Crystal; Symmetry; Method; Average Pt-site bond length (12 nearest neighbors) [Å]
monoclinic Pt4Pd; C2/m, monoclinic; r2SCAN; 2.782